DFT results

crystal & symmetry & case & method & vacuum work function [eV] \\
\hline
Al$_{3}$PtHf$_{2}$ & #166 & (01$\bar{1}$2) slab, terminated by 2 Al, with Hf beneath & DFT (r2SCAN) & 4.45 \\
ZnNi$_{3}$Sc$_{2}$ & #194 & (10$\bar{1}$0) slab, slab thickness = 12.9 Å & DFT-PBEsol & 3.55 \\
Ti$_{5}$HfC$_{5}$ & #12 & (001) slab, Ti-terminated, with TiC beneath & DFT (r2SCAN) & 2.70 \\
InSr & #43 & (010) slab, Sr-terminated, with Sr and 2 In beneath & DFT (r2SCAN) & 2.42 \\
Ir$_{3}$MnCa$_{2}$ & #166 & (01$\bar{1}$2) slab, MnIr-terminated, with Ca beneath & DFT (r2SCAN) & 3.95 \\
Zn$_{2}$Sr$_{3}$Ba & #99 & (110) slab, slab thickness = 5.5 Å & vdW-DF & 1.01 \\
YNiGe3 & Cmmm & (001) surface, ending in half a plane of YGe over NiGe2 & DFT (r2SCAN) & 3.72 \\
Al$_{8}$Ge & #139 & (301) slab, Al$_{8}$Ge-terminated, with Al$_{8}$Ge beneath & DFT (r2SCAN) & 4.14 \\
Ga$_{3}$Pt$_{2}$ & #164 & (10$\bar{1}$0) slab, terminated by a half-occupied layer of Ga, with PtGa beneath & DFT (r2SCAN) & 4.54 \\
GdLa$_{2}$Si$_{2}$ & #127 & (201) slab & DFT (r2SCAN) & 3.21 \\
Ni$_{4}$Co & #87 & (110) slab, slab thickness = 7.8 Å & DFT-PBEsol & 4.56 \\
Sr2Pd2Bi3 & C2/m & (100) surface, 10.6 Å film & DFT (r2SCAN) & 3.15 \\
Sc5SiSe5 & C2/m & (001) surface, ending in ScSe over ScSe and ScSi & DFT (r2SCAN) & 2.92 \\
ScSe & #194 & (10$\bar{1}$1) slab & DFT (r2SCAN) & 2.71 \\
Cu$_{2}$Ni$_{3}$La & #191 & (11$\bar{2}$1) slab, ISPIN = 1 & DFT-PBEsol & 3.98 \\
V2Rh3Ir3 & Amm2 & (001) surface, ending in 2 Rh over VRh & DFT (r2SCAN) & 4.83 \\